Simulation summary

Calculations on cubic Ba$_{3}$CaNi (No. 221) with r2SCAN yield an energy above the convex hull of 105 meV atom⁻¹, an E$_{coh}$ of 2.51 eV atom⁻¹, an electronic DOS g(E$_{F}$) of 0.68 per eV per atom, a band-structure Sommerfeld coefficient γ$_{band}$ of 7.95 mJ/(mol K²) and a crystal density of 3.55 g/cc.
With r2SCAN, we obtain for Mg3PtZn (Pmmn) an energy above the convex hull of 70 meV atom⁻¹, an E$_{coh}$ of 2.92 eV atom⁻¹, an electronic DOS g(E$_{F}$) of 0.39 per eV per atom, a band-structure Sommerfeld coefficient γ$_{band}$ of 4.65 mJ/(mol K²), a crystal density of 6.01 g/cc and a spin-orbit-corrected formation energy per atom of -0.449 eV atom⁻¹.